Computed values

The (100) surface of CsKH2F4 in I422 (14.8 Å film) was studied in HSE06@PBE (remark: doubtful: the cells may differ in a second way, such as a distortion that only some of them made, so their differences needn't come from the stated change), where its calculated smallest direct gap equals 8.546 eV.
rock-salt HfN in Fm-3m was studied in rSCAN, where its density of states within about 0.2 eV of the Fermi level equals 0.299 states/eV per atom and its mean Fermi velocity equals 11.04 10⁵ m/s.